Calculated properties

Task: estimate the r2SCAN meta-GGA result for Bi5Ge2O12 (C2/m).
Answer: unit-cell volume (38 atoms) 528.6 Å³

Task: estimate the HSE06 hybrid DFT result for LaRuGe2 (R-3m).
Answer: unit-cell volume (hexagonal axes) 242.6 Å³ and number of formula units Z 3

Q: What does SCAN give for BeCd3TeS3 (Amm2)?
A: The unit-cell volume is 390.0 Å³ and the number of atoms in the cell is 16.

Task: estimate the r2SCAN meta-GGA result for Y2ScInN (P4/mmm).
Answer: unit-cell volume 104.0 Å³ and number of atoms in the cell 5